Simulation summary

## TiSe₂(0001) (P3̄m1) deposited on Cu(100) (Fm3̄m)
r2SCAN+rVV10 results
W_sep: 1.35 J/m²
shortest distance across the interface: 2.40 Å
contact potential difference V_CPD: 0.847 eV

## tetragonal BiIn₃Mg₁₂ [P4/mmm]
r²SCAN results
volume-normalized absorption cross section of a small nanosphere in water (400–700 nm): 8.5 μm²/μm³
volume-normalized absorption cross section of a small nanosphere in water (700–1350 nm): 2.5 μm²/μm³

## AgHg2AlS4 [I-42m], temperature: 300
HSE results
lattice thermal conductivity along the c axis at 300 K (BTE, HSE06): 0.75 W m-1 K-1

## V2O3F3 [P1]
r2SCAN+U results
effective mass of electrons at an angle of 18° to [111]: 2.8 m_e
effective mass of electrons at an angle of 10° to [011̄]: 3.6 m_e
CB effective mass m_e* at 9° from the a* direction: 4.4 m_e

## huntite-type gadolinium iron borate
r2SCAN+D4 results
heat of formation: -2.44 eV atom⁻¹

## monoclinic NaAs [P2₁/c]
r²SCAN results
electron occupation of the 4s subshell per arsenic atom: 1.7
barycentre of the filled part of the As 4s band referenced to the valence band edge E_v: -10.38 eV
electron occupation of the 4p subshell per arsenic atom: 3.9
barycentre of the filled part of the As 4p band referenced to the valence band edge E_v: -2.41 eV

## monoclinic WLaBa₂O₆ [C2/m]
r2SCAN+U results
elastic stiffness C46: -6.1 GPa

## monoclinic Zn₂Mg₄S₄TeSe [Cm]
HSE12 results
theoretical VBM–CBM gap: 3.86 eV

## monoclinic ZnMg₃O₄ [C2/m]
LDA results
theoretical VBM–CBM gap: 3.14 eV

## Ti3NiRhIrGa3 [P-6]
r²SCAN results
atomic volume: 14.5 A^3/atom

## monoclinic Au₅Ag₄Pd₂ [C2/m]
r²SCAN results
free-carrier plasma energy without interband screening: 6.48 eV
minimum unscreened plasma energy over polarizations: 5.34 eV
Q_LSP (−ε′/ε″) at 633 nm: 0.90
solar-weighted absorptance of an optically thick sample: 29 %
light transmittance τ_v of a 10 nm layer: 36 %
width of the energy range where the principal components of Re ε differ in sign: 0.00 eV

## orthorhombic YScN₂ [Pmmn]
r²SCAN results
minimum optical phonon frequency ω_min at the Γ point (imaginary modes negative): 120.6 cm-1
lattice thermal conductivity at 300 K, averaged over x, y and z: 10.19 W m-1 K-1
average lattice thermal conductivity of the isotopically pure crystal at 300 K: 10.19 W m-1 K-1

## rhombohedral In₅N₃PAs [R3m]
GGA-PBEsol results
remark: doubtful
density of states within about 0.2 eV of the Fermi energy: 0.108 states/eV per atom

## Sc6BiAs2S3 [C2/m]
r²SCAN results
heat of formation: -1.69 eV atom⁻¹

## monoclinic CmZr₂F₁₂ [C2/m]
r²SCAN results
bandgap calculated with spin–orbit coupling (SOC): 0.00 eV

## hexagonal GaCr₃W₂ [P6₃/mmc]
revTPSS results
net spin moment: 0.00 Bohr magnetons per atom